Computed values

## Sr2PdCu3Sb4 (P-4m2, #115)
DFT (r2SCAN) results
formation energy: -0.57 eV/atom

## Cd2PbS2Te (I-4m2, #119)
RPA@r2SCAN results
formation energy: -0.55 eV/atom

## FeO (C2/c, #15)
hybrid DFT (HSE06) results
formation energy: -1.53 eV/atom
measured: FeO (Fm-3m): formation enthalpy = -63.7 kcal/mol (nominal FeO)

## BaSrAl (Cmcm, #63)
DFT (r2SCAN) results
formation energy: -0.12 eV/atom

## 2H-AuAlO2
DFT (PBEsol) results
formation energy: -1.69 eV/atom

## Au2SnSb (Fd-3m, #227)
DFT (r2SCAN) results
formation energy: -0.07 eV/atom

## ZrNb2O5 (R-3, #148)
DFT (r2SCAN) results
formation energy: -2.94 eV/atom

## ordered CsCu3STe0.5Se0.5 (Cm, #8)
DFT (r2SCAN) results
formation energy: -0.53 eV/atom

## alpha-TiPt
revPBE results
formation energy: -0.92 eV/atom

## Rb2SnTe2Se (P-1, #2)
r2SCAN+rVV10 results
formation energy: -0.91 eV/atom

## SnWO4 (P2_13, #198)
DFT (r2SCAN) results
formation energy: -2.00 eV/atom
measured: SnWO4 (phase not stated): formation enthalpy = -2.009 eV/atom (298 K)

## ordered BaHf0.5Ti0.5S3 (Fm-3m, #225)
DFT (r2SCAN) results
formation energy: -2.00 eV/atom

## SrCuCl4 (I4/mcm, #140)
SevenNet-l3i5 (machine-learned potential) results
remark: not the ground state
formation energy: -1.49 eV/atom

## La2TiRh3P4 (P-4m2, #115)
DFT (r2SCAN) results
formation energy: -1.27 eV/atom

## Zn4Si (Im-3m, #229)
DFT (r2SCAN) results
formation energy: 0.32 eV/atom

## Au5Ag4Ge (P4/mmm, #123)
hybrid DFT (HSE06) results
remark: doubtful: it includes the strain energy of another functional's geometry
formation energy: 0.00 eV/atom

## Ti2SbTe (P-6m2, #187)
r2SCAN+rVV10 results
formation energy: -0.65 eV/atom

## Sc2Pd8Si (Immm, #71)
DFT (r2SCAN) results
formation energy: -0.74 eV/atom

## Zr2S (P-3m1)
SCAN results
remark: doubtful: it includes the strain energy of another functional's geometry
formation energy: -1.25 eV/atom

## Tl2CaF4 (I4/mmm)
DFT (r2SCAN) results
formation energy: -2.83 eV/atom

## Ra2BiScO6 (Fm-3m)
DFT (r2SCAN) results
formation energy: -2.60 eV/atom

## SrPdGa2 (R-3m, #166)
DFT (PBEsol) results
formation energy: -0.59 eV/atom

## Li4NpO5 (I4/m, #87)
r2SCAN+U results
formation energy: -2.60 eV/atom

## Re2C (P6_3/mmc, #194)
r2SCAN+D4 results
formation energy: -0.10 eV/atom

## C32H32N6O2 (P-1, #2)
r2SCAN+rVV10 results
formation energy: -0.06 eV/atom

## Ni3Te4 (C2/m)
DFT (r2SCAN) results
formation energy: -0.19 eV/atom

## Nb2Co3Al (P6_3/mmc, #194)
DFT (r2SCAN) results
formation energy: -0.23 eV/atom

## C11H10AgN3O3 (P2/c, #13)
r2SCAN+rVV10 results
formation energy: -0.08 eV/atom

## Ti5Si1.5Ga1.5 (P63/mcm), random alloy
DFT (r2SCAN) results
formation energy: -0.65 eV/atom

## Li3LaBi2 (P-3m1, #164)
DFT (r2SCAN) results
formation energy: -0.89 eV/atom

## Pr2Ni (Pnma, #62), NM calculation
DFT (r2SCAN) results
formation energy: -0.17 eV/atom

## Ag5Au4Al (P-1, #2)
DFT (r2SCAN) results
formation energy: -0.11 eV/atom